Calculated properties

orthorhombic ZnCdB$_4$H$_{16}$ (Cmm2) was studied in r2SCAN+D3(BJ), where its unit cell volume equals 370.6 Å³ and its number of formula units Z equals 2.
BaCaAs2 (P-6m2) was studied in PET-MAD-S 1.6+D3(BJ) (machine-learned potential), where its unit cell volume equals 123.0 Å³ and its number of atoms in the cell equals 4.
ZrVMoGa4 (I-4m2) was studied in PET-OMAD-S (machine-learned potential), where its unit cell volume equals 215.1 Å³ and its number of atoms in the cell equals 14.
monoclinic AgCoP$_2$Se$_6$ (P2/c) was studied in r2SCAN+rVV10, where its unit cell volume equals 445.4 Å³, its number of formula units Z equals 2 and its volume per atom equals 22.27 Å³.
Rb13Fe17O32 (P1) was studied in r2SCAN+U, where its unit cell volume (62 atoms) equals 1066 Å³.
Within r2SCAN+rVV10, NbTe2 (R3m) is found to have a unit cell volume (hexagonal axes, Z = 3) of 246.1 Å³.
PbRuS4 (Cmmm) was studied in vdW-DF-cx, where its unit cell volume (Z = 2) equals 268.5 Å³.
kamiokite (Fe$_2$Mo$_3$O$_8$) was studied in rev-vdW-DF2, where its unit cell volume equals 285.7 Å³ and its number of formula units Z equals 2.
Within DFT-r2SCAN, orthorhombic UMoCo$_2$ (P222$_1$) is found to have a unit cell volume (16 atoms) of 224.5 Å³.
D022 titanium trialuminide was studied in DFT-PBEsol, where its unit cell volume equals 124.6 Å³ and its number of atoms in the cell equals 8.
Within DFT (LDA), tetragonal ruthenium dioxide (P4$_2$/mnm) is found to have a unit cell volume of 60.51 Å³, a number of formula units Z of 2 and a volume per atom of 10.09 Å³.
cubic Ca$_4$CdAg$_3$ (Im$\bar{3}$m) was studied in PET-OMat-S (machine-learned potential), where its unit cell volume equals 425.9 Å³, its number of formula units Z equals 2 and its volume per atom equals 26.62 Å³.
Within MACE-MPA-0 (machine-learned potential), MgCd2Zn3S6 (P3m1) is found to have a unit cell volume of 271.7 Å³ and a number of atoms in the cell of 12.
NaMgP (P-6m2) was studied in PET-OMAD-S (machine-learned potential), where its unit cell volume equals 71.31 Å³, its number of formula units Z equals 1 and its volume per atom equals 23.77 Å³.
Within DFT-HSE06, orthorhombic TiIr (Cmmm) is found to have a unit cell volume (8 atoms) of 117.8 Å³.
orthorhombic silicon carbide (Imm2) was studied in DFT-r2SCAN, where its unit cell volume (12 atoms) equals 130.6 Å³.